First-principles data

Task: estimate the PBEsol+DMFT at 600 K with U = 2.5 eV, J = 0.51 eV and a fixed double counting, paramagnetic result for Nb6Mo5Rh (space group Immm) (u: 2.5, j: 0.51, double counting: fixed, kelvin: 600).
Answer: paramagnet's gap by DMFT 0.0 eV, mass enhancement by DMFT 1.10, electronic heat capacity coefficient γ by DMFT, per formula unit 17.0 mJ/(mol K²), paramagnet's largest lasting local moment along one axis by DMFT 0.10 μB and largest instantaneous local moment along one axis by DMFT 1.73 μB